Computed values

We ran HSE06 on the (101) surface of SrCa4Se5 (C2/m) (ending in SrCa4Se5 over SrCa4Se5, from the bulk band edges) and found that its surface ionization energy is 5.15 eV.

We ran r²SCAN+rVV10 on IrGe(101)/Ge(111) and found that its shortest distance across is 2.45 Å and its interface dipole is 0.200 eV.

When In2GaPuI6 (R3) is calculated with r²SCAN+rVV10, the electron effective mass is 9.90 m_e.

We ran r²SCAN on Sr2Bi2O7 (Imma) and found that its hole mass (along c) is 1.4 m_e, its hole mass (along b) is 2.5 m_e and its hole mass (along a) is 15 m_e.

When TiCuSi (P-62m) is calculated with r²SCAN, the shear modulus is 99.6 GPa, the Young's modulus is 245 GPa, the Poisson ratio is 0.23, the density is 5.65 g/cm³, the hydrostatic bulk modulus is 151 GPa and the universal anisotropy index is 0.28.

We ran r²SCAN on PdPtAuIn (F-43m) and found that its mean Bader basin volume (Pd) is 16.1 Å³, its mean Bader basin volume (Pt) is 19.0 Å³, its mean Bader basin volume (Au) is 17.8 Å³ and its mean Bader basin volume (In) is 14.4 Å³.

When Co6GaAl5 (Cmmm) (under biaxial strain of +1% in the (001) plane) is calculated with r²SCAN, the theoretical band gap is 0.00 eV.

We ran r²SCAN with HSE06 band edges on V on Ti's site in Al4TiO8 (C2/m) and found that its transition level above valence band (+1/0) is 2.04 eV, its transition level below conduction band (+1/0) is 2.13 eV, its transition level above valence band (0/-1) is 3.31 eV and its transition level below conduction band (0/-1) is 0.86 eV.

We ran HSE06 on interstitial I in RbMgAsI6 (P312) (remark: further charges may be stable) and found that its transition level above valence band (+1/-1) is 1.69 eV and its transition level below conduction band (+1/-1) is 1.53 eV.

We ran PET-MAD-S 1.6+D3(BJ) (machine-learned potential) on Cs2SeN2 (R-3m) and found that its lowest optical phonon at the zone centre (negative if imaginary) is 60.06 cm⁻¹.

When BaCu4TiO(PO4)4 (P4/nmm) is calculated with r²SCAN, the electron mass (in the ab plane) is 4.4 m_e.

We ran r²SCAN on RbEu(SO4)2 (C2/c) and found that its bulk modulus is 34 GPa.

When Sc3Mg3IrGe2 (P-62m) is calculated with r²SCAN, the plasma frequency is 2.79 eV, the rms Fermi velocity is 3.42 ×10⁵ m/s, the resistivity times mean free path is 23.4 ×10⁻¹⁶ Ω m², the lowest plasma frequency is 2.56 eV, the highest plasma frequency is 3.19 eV and the resistivity times mean free path along best axis is 19.4 ×10⁻¹⁶ Ω m².

We ran r²SCAN-L on a neutral B-site vacancy in Ca3Ir2B (C2/c) (supercell of 24 atoms) and found that its density of states within about 0.4 eV of the Fermi level is 0.443 states/eV per atom.

When La2RhZn3Ga4 (P-4m2) is calculated with r²SCAN, the bulk modulus is 88 GPa.

We ran r²SCAN on Sc6Ga2Al (Immm) and found that its interband ε2 (0.5 eV) is 39, its interband ε2 (0.75 eV) is 46, its interband ε2 (1 eV) is 45, its interband ε2 (1.25 eV) is 38, its interband ε2 (1.5 eV) is 27 and its interband ε2 (2 eV) is 16.

Measurements on LaScO3 (Pnma) find a density of 5.786 g/cm³ (perovskite, from unit-cell volume). When orthorhombic lanthanum scandate (Pnma) is calculated with r²SCAN+rVV10, the density is 5.83 g/cm³, the energy above competing phases is -72 meV/atom and the cohesive energy is 7.30 eV/atom.

When p-type transport in IrPTe (Pbca) is calculated with r²SCAN + spin-orbit coupling (remark: The undoped crystal's own electrons and holes change the coefficient by 10 μV/K or more up to 10¹⁸ per cm³ at 900 K, and the second set's often at heavier doping and lower temperature too. Those values hang on the gap, and on giving electrons and holes the same relaxation time. r2SCAN usually makes a gap too narrow. HSE06 gives these bands a gap of 1.54 eV), the Seebeck coefficient at 300 K (doping 1e+18 per cm³) is 552 μV/K, the Seebeck coefficient at 300 K (doping 1e+19 per cm³) is 356 μV/K, the Seebeck coefficient at 300 K (doping 1e+20 per cm³) is 176 μV/K and the Seebeck coefficient at 300 K (doping 1e+21 per cm³) is 50 μV/K.

We ran r²SCAN + spin-orbit coupling on p-type transport in Mg2TiIr5B2 (P4/mbm) (remark: The undoped crystal's own electrons and holes change the coefficient by 10 μV/K or more up to 10²¹ per cm³ at 300 K, up to 10²¹ at 600 K and up to 10²¹ at 900 K, and the second set's often at heavier doping and lower temperature too. Those values hang on the overlap, and on giving electrons and holes the same relaxation time. r2SCAN can close a real gap) and found that its Seebeck coefficient at 900 K (doping 1e+18 per cm³) is 16 μV/K, its Seebeck coefficient at 900 K (doping 1e+19 per cm³) is 16 μV/K, its Seebeck coefficient at 900 K (doping 1e+20 per cm³) is 16 μV/K and its Seebeck coefficient at 900 K (doping 1e+21 per cm³) is 17 μV/K.

We ran r²SCAN+rVV10 on PrSbTe (P4/nmm) and found that its density is 7.15 g/cm³, its energy above competing phases is -109 meV/atom and its states at Fermi level is 0.18 per eV per atom.

We ran r²SCAN on Cu11Ga (Cmmm) and found that its reflectance (450 nm) is 58 %, its reflectance (550 nm) is 67 %, its reflectance (633 nm) is 79 % and its reflectance (650 nm) is 83 %.

We ran HSE06 on Rb3Mn2PdCl9 (P-3m1) and found that its sizes of the largest moments within atomic spheres (Mn) is 4.38 μB and its sizes of the largest moments within atomic spheres (Pd) is 1.22 μB.

We ran HSE06 on a Sn atom occupying an In lattice site next to a Sn atom occupying an In lattice site in bixbyite indium oxide and found that its binding energy (positive if they attract) (Sn_In(+1) + Sn_In(+1) → Sn_In–Sn_In(+2)) is -0.42 eV.

We ran r²SCAN on cadmium sulfite-II and found that its distance to the next valence band is 0.00 eV.